Computed values

Formula, Symmetry, Case, experimental value, Method, Remark, Top optical phonon [cm-1]
NaNO2, "Imm2, #44", +0.5% equibiaxial strain in (010), "unstrained NaNO2 (ferroelectric, Imm2): highest zone-centre phonon 1320 cm⁻¹ (298 K, nu1 internal mode, A1; only TO frequencies listed)", PBEsol, without LO-TO splitting, 1342